Calculated properties

DFT-r2SCAN predicts that SrPt3In6 [P21/m] has a formation energy relative to the convex hull of 63 meV per atom, an E_coh of 3.94 eV per atom, a density of states at the Fermi level of 0.42 per eV per atom, a bare Sommerfeld coefficient of 10.0 mJ/(mol K²), a density of 9.67 g cm⁻³ and a spin-orbit-corrected formation energy per atom of -0.604 eV per atom.
DFT-r2SCAN gives MgIr2Si [P4/mmm] a formation energy relative to the convex hull of 24 meV per atom, an E_coh of 5.79 eV per atom, a density of states at the Fermi level of 0.34 per eV per atom, a bare Sommerfeld coefficient of 3.16 mJ/(mol K²), a density of 12.97 g cm⁻³ and a spin-orbit-corrected formation energy per atom of -0.607 eV per atom.
DFT-r2SCAN gives TiMo2Cr2 [Cmcm] a formation energy relative to the convex hull of 171 meV per atom, an E_coh of 4.50 eV per atom, a density of states at the Fermi level of 0.71 per eV per atom, a bare Sommerfeld coefficient of 8.35 mJ/(mol K²) and a density of 8.07 g cm⁻³.
DFT-r2SCAN predicts that Mo3Si4 [I4/mmm] has a formation energy relative to the convex hull of 34 meV per atom, an E_coh of 5.49 eV per atom, a density of states at the Fermi level of 0.24 per eV per atom, a bare Sommerfeld coefficient of 3.92 mJ/(mol K²) and a density of 6.94 g cm⁻³.
DFT-r2SCAN predicts that Zr5HgIn4 [P4/mmm] has a formation energy relative to the convex hull of 0.0 meV per atom, an E_coh of 4.25 eV per atom, a density of states at the Fermi level of 0.60 per eV per atom, a bare Sommerfeld coefficient of 14.2 mJ/(mol K²), a density of 8.51 g cm⁻³ and a spin-orbit-corrected formation energy per atom of -0.418 eV per atom.
DFT-r2SCAN predicts that Ba2AgIn3Ga4 [P-4m2] has a formation energy relative to the convex hull of 43 meV per atom, an E_coh of 3.00 eV per atom, a density of states at the Fermi level of 0.33 per eV per atom, a bare Sommerfeld coefficient of 7.8 mJ/(mol K²) and a density of 6.55 g cm⁻³.
As measured, NbSe2 (2H, P63/mmc) has a Sommerfeld coefficient of 18.51 mJ/(mol K²). As measured, NbSe2 (P63/mmc) has a density of 6.28 g/cm³. r²SCAN+rVV10 predicts that 3R-niobium(IV) selenide (NbSe2) [R3m] has a formation energy relative to the convex hull of 0.0 meV per atom, an E_coh of 5.07 eV per atom, a density of states at the Fermi level of 0.36 per eV per atom, a bare Sommerfeld coefficient of 2.55 mJ/(mol K²) and a density of 6.17 g cm⁻³.
DFT-r2SCAN gives Nb3V3Rh2 [Pmm2] a formation energy relative to the convex hull of 69 meV per atom, an E_coh of 5.80 eV per atom, a density of states at the Fermi level of 0.60 per eV per atom, a bare Sommerfeld coefficient of 11.44 mJ/(mol K²) and a density of 8.65 g cm⁻³.
DFT-r2SCAN gives Li2AgAl2 [R-3m] a formation energy relative to the convex hull of 0.0 meV per atom, an E_coh of 2.87 eV per atom, a density of states at the Fermi level of 0.17 per eV per atom, a bare Sommerfeld coefficient of 2.00 mJ/(mol K²) and a density of 3.84 g cm⁻³.
DFT-r2SCAN gives Nb2RhPt [I4/mmm] a formation energy relative to the convex hull of 0.0 meV per atom, an E_coh of 6.60 eV per atom, a density of states at the Fermi level of 0.72 per eV per atom, a bare Sommerfeld coefficient of 6.76 mJ/(mol K²), a density of 12.65 g cm⁻³ and a spin-orbit-corrected formation energy per atom of -0.607 eV per atom.
DFT-r2SCAN gives W2Fe3Ir4 [C2/m] a formation energy relative to the convex hull of 102 meV per atom, an E_coh of 6.65 eV per atom, a density of states at the Fermi level of 0.64 per eV per atom, a bare Sommerfeld coefficient of 13.50 mJ/(mol K²), a density of 17.35 g cm⁻³ and a spin-orbit-corrected formation energy per atom of -0.157 eV per atom.
DFT-r2SCAN gives Sr2LuRhO6 [P21/c] a formation energy relative to the convex hull of 0.0 meV per atom, an E_coh of 5.60 eV per atom, a density of states at the Fermi level of 0.36 per eV per atom, a bare Sommerfeld coefficient of 8.5 mJ/(mol K²) and a density of 6.88 g cm⁻³.
DFT-r2SCAN gives La3IrAu [P-1] a formation energy relative to the convex hull of 61 meV per atom, an E_coh of 5.19 eV per atom, a density of states at the Fermi level of 0.73 per eV per atom, a bare Sommerfeld coefficient of 8.55 mJ/(mol K²), a density of 9.08 g cm⁻³ and a spin-orbit-corrected formation energy per atom of -0.715 eV per atom.
DFT-r2SCAN predicts that Ba3CaPt8 [R3m] has a formation energy relative to the convex hull of 22 meV per atom, an E_coh of 5.35 eV per atom, a density of states at the Fermi level of 0.54 per eV per atom, a bare Sommerfeld coefficient of 15.4 mJ/(mol K²), a density of 13.5 g cm⁻³ and a spin-orbit-corrected formation energy per atom of -0.839 eV per atom.
DFT-r2SCAN gives Y2InSi2 [Pbam] a formation energy relative to the convex hull of 12 meV per atom, an E_coh of 4.74 eV per atom, a density of states at the Fermi level of 0.30 per eV per atom, a bare Sommerfeld coefficient of 3.60 mJ/(mol K²) and a density of 5.26 g cm⁻³.
DFT-r2SCAN gives PrMn6Sn6 [Immm] a formation energy relative to the convex hull of 14 meV per atom, a density of states at the Fermi level of 0.61 per eV per atom, a bare Sommerfeld coefficient of 18.7 mJ/(mol K²), a density of 7.53 g cm⁻³, a total magnetic moment without the 4f contribution of 2.27 μB per formula unit and a spin-orbit-corrected formation energy per atom of -0.190 eV per atom.